Crystal	Space group	Functional	Result
La$_3$Ta$_2$As$_2$N$_4$	I4/mmm, No. 139	DFT (r2SCAN)	unscreened plasma energy of free electrons 2.22 eV; least unscreened plasma energy over polarisations 0.29 eV; lowest plasmon 0.75 eV; interband onset 0.51 eV; width of clear window above plasmon 0.32 eV; sunlight absorbed by an opaque piece 63 %
Ti$_2$NbIr intermetallic	Fm$\bar{3}$m, No. 225	DFT (r2SCAN)	unscreened plasma energy of free electrons 6.21 eV; lowest plasmon 13.11 eV; sunlight absorbed by an opaque piece 34 %; daylight through a 10 nm film 16 %; mean interband ε2 from 800 to 2500 nm 52